Computed values

We ran HSE06+SOC on free holes in Li₇Sn₂ in Cmmm and found that its Seebeck coefficient α for a doping density of 1e+18/cm³ at 600 K is -11 μV/K, its Seebeck coefficient α for a doping density of 1e+19/cm³ at 600 K is -11 μV/K, its Seebeck coefficient α for a doping density of 1e+20/cm³ at 600 K is -11 μV/K and its Seebeck coefficient α for a doping density of 1e+21/cm³ at 600 K is -4 μV/K.
When a pair made of a substitutional Al impurity at the Zr site and a substitutional Sc impurity at the Zr site (Al(Zr)–Sc(Zr)) in monoclinic ZrO₂ in P2₁/c is calculated with r²SCAN (remark: the host may rearrange around Al_Zr–Sc_Zr(0)), the binding energy Eb (> 0 is attractive) for Al(Zr) (q = 0) + Sc(Zr) (q = 0) → (Al(Zr)-Sc(Zr)) (q = 0) is 0.65 eV.
When MgAgAl₃ in P2₁/m is calculated with r²SCAN (remark: metallic, and in good metals electrons carry most of the heat), the B/G is 2.21, the compressional wave velocity is 5.45 km/s, the transverse elastic wave velocity vt is 2.90 km/s, the vm is 3.24 km/s, the TD is 368 K and the minimum lattice thermal conductivity is 0.91 W m⁻¹ K⁻¹.
We ran r²SCAN on LaNiCuGa₅ in Imm2 and found that its shear modulus μ is 46.8 GPa, its modulus of elasticity in tension is 120 GPa, its ν is 0.29, its ρ_calc is 7.41 g/cm3, its B is 93.2 GPa and its universal anisotropy factor AU is 0.32.
When Na₄PdP₂S₈ in P1̄ is calculated with r²SCAN, the calculated Eg is 1.85 eV.
When the (213) face of BiPaO₄ in I4₁/amd is calculated with r²SCAN, the surface energy σ is 0.73 J/m^2.
We ran r²SCAN on CaScAlSiO6 in C2 and found that its √⟨u_a²⟩ of Al at 298 K is 0.062 Å, its rms displacement of Al along the b axis at 298 K is 0.069 Å, its square root of the c-axis mean-square displacement (MSD) of Al at 298 K is 0.064 Å, its √⟨u_a²⟩ of Si at 298 K is 0.060 Å, its rms displacement of Si along the b axis at 298 K is 0.064 Å and its square root of the c-axis mean-square displacement (MSD) of Si at 298 K is 0.061 Å.
When titanite-type CaGe₂O₅ in C2/c is calculated with r²SCAN, the effective mass of holes along c* is 1.8 m₀, the hole effective mass along the a axis is 4.1 m₀ and the hole effective mass along b is 7.5 m₀.
We ran r2SCAN+rVV10 on Hg₃TeSe₂ in Cc and found that its formation enthalpy is -0.20 eV per atom.
When a N vacancy (V(N)) in Zn₂SnSiN₄ in Pmn2₁ (position 2a, x/a = 0, y/b = 0.68, z/c = 0.33) is calculated with r2SCAN with HSE06 band edges, the emission FWHM at 300 K for electron capture in charge state +2 is 0.47 eV.
When Al substituting for Si (next to 1 Ge, 4 Si and 5 W) in WGeSi in P4mm (1 in 16) is calculated with r2SCAN+D3(BJ)-ATM, the ΔE_sub is 0.00 eV.
When Sm₂(C₄O₄)₃·4H₂O in P2₁/c is calculated with r2SCAN+rVV10, the effective mass of holes at an angle of 9° to [101̄] is 11 m₀, the hole effective mass along b is 12 m₀ and the effective mass of holes at an angle of 10° to [101] is 27 m₀.